r²SCAN gives PPd$_3$Sr [P4mm] a volume of 19 Å³ per atom.